rhombohedral Cs4HgAs2 in R-3m, No. 166 was studied in r²SCAN+rVV10, where its cell volume per atom equals 46.3 Å³ per atom.
Within r2SCAN meta-GGA, orthorhombic CsTlCdF6 in Imma, No. 74 is found to have a cell volume per atom of 20.4 Å³ per atom.
Within HSE06+D3, orthorhombic PtPS in Pbcn, No. 60 is found to have a cell volume per atom of 17.6 Å³ per atom.
Within r2SCAN meta-GGA, monoclinic CaAs2 in P21/m, No. 11 is found to have a cell volume per atom of 23.1 Å³ per atom.